Calculated properties

Q: What does HSE06 give for BaTa2O6 (barium metatantalate) [Pmma, no. 51] (element: Li)?
A: The average binding energy of interstitial Li is 0.04 eV, the average Li intercalation voltage is 0.04 V, the volume expansion upon Li insertion is 3.4 % and the calculated band gap after filling with lithium is 0.00 eV.